LaNi4Ga in Cmmm, No. 65 was studied in r²SCAN, where its average La Bader charge equals 1.41 e, its average Ni Bader charge equals -0.36 e and its average Ga Bader charge equals 0.03 e. RbKTe2 in P-62m, No. 189 was studied in r2SCAN+rVV10, where its average Rb Bader charge equals 0.78 e, its average K Bader charge equals 0.80 e and its average Te Bader charge equals -0.79 e. Within r2SCAN+rVV10, Rb2BeSe2 in Ibam, No. 72 is found to have an average Rb Bader charge of 0.78 e, an average Be Bader charge of 1.62 e and an average Se Bader charge of -1.59 e. MnNiPdAu in I-4m2 was studied in r²SCAN, where its average Mn Bader charge equals 0.95 e, its average Ni Bader charge equals 0.14 e, its average Pd Bader charge equals -0.41 e and its average Au Bader charge equals -0.69 e. Within r2SCAN+rVV10, YbTc2O8 in P-3m1, No. 164 is found to have an average Yb Bader charge of 2.04 e, an average Tc Bader charge of 2.58 e and an average O Bader charge of -0.90 e. Ce2TeSe3 in Pma2, No. 28 was studied in r2SCAN+rVV10, where its average Ce Bader charge equals 1.77 e, its average Te Bader charge equals -0.34 e and its average Se Bader charge equals -1.07 e. C18H28N2Si2 in P-1, No. 2 was studied in r2SCAN+rVV10, where its average N Bader charge equals -1.30 e, its average H Bader charge equals 0.03 e, its average Si Bader charge equals 2.92 e and its average C Bader charge equals -0.23 e. Within r²SCAN, Ag2PSe4 in Cmcm, No. 63 is found to have an average Ag Bader charge of 0.39 e, an average P Bader charge of 0.52 e and an average Se Bader charge of -0.33 e.